r²SCAN+U+rVV10 run on rubidium cobalt trichloride (RbCoCl₃) (space group #194) finished: electron density of states mass = 18 m_e, effective density of conduction states at 300 K = 1.9e+21 per cm³, distance to the next conduction band of its spin = 0.00 eV, hole mass = 2.9 m_e, hole density of states mass = 5.4 m_e, effective density of valence states at 300 K = 3.2e+20 per cm³
DFT (r2SCAN) run on Y₇O₆F₉ (space group #5) finished: electron density of states mass = 1.6 m_e, effective density of conduction states at 300 K = 5.3e+19 per cm³, distance to the next conduction band = 0.00 eV, hole mass = 2.2 m_e, hole density of states mass = 3.6 m_e, effective density of valence states at 300 K = 1.7e+20 per cm³
r²SCAN+rVV10 run on C₁₃H₁₁NS₂ (space group #2) finished: electron density of states mass = 4.7 m_e, effective density of conduction states at 300 K = 2.5e+20 per cm³, distance to the next conduction band = 0.13 eV, hole mass = 2.9 m_e, hole density of states mass = 4.3 m_e, effective density of valence states at 300 K = 2.2e+20 per cm³
DFT (r2SCAN) run on Ga₃AlN₄ (space group #8) finished: electron density of states mass = 0.22 m_e, effective density of conduction states at 300 K = 2.6e+18 per cm³, distance to the next conduction band = 1.94 eV, hole mass = 1.7 m_e, hole density of states mass = 2.2 m_e, effective density of valence states at 300 K = 8.4e+19 per cm³
r²SCAN+rVV10 run on CsCmTe₂ (space group #194) finished: electron density of states mass = 0.83 m_e, effective density of conduction states at 300 K = 1.9e+19 per cm³, distance to the next conduction band of its spin = 0.00 eV, hole mass = 0.76 m_e, hole density of states mass = 1.9 m_e, effective density of valence states at 300 K = 6.6e+19 per cm³
r²SCAN+rVV10 run on C₁₄H₈Br₂ (space group #4) finished: electron density of states mass = 6.5 m_e, effective density of conduction states at 300 K = 4.2e+20 per cm³, distance to the next conduction band = 0.00 eV, hole mass = 5.4 m_e, hole density of states mass = 8.3 m_e, effective density of valence states at 300 K = 6e+20 per cm³
DFT (r2SCAN) run on Nd₆TcO₁₂ (space group #148) finished: electron density of states mass = 6.9 m_e, effective density of conduction states at 300 K = 4.5e+20 per cm³, distance to the next conduction band of its spin = 0.00 eV, distance to the conduction bottom of the other spin = 0.40 eV, hole mass = 10 m_e, hole density of states mass = 12 m_e
DFT (r2SCAN) run on Sr₂YBiO₆ (space group #12) finished: electron density of states mass = 0.53 m_e, effective density of conduction states at 300 K = 9.8e+18 per cm³, distance to the next conduction band = 4.18 eV, hole mass = 2.5 m_e, hole density of states mass = 3.3 m_e, effective density of valence states at 300 K = 1.5e+20 per cm³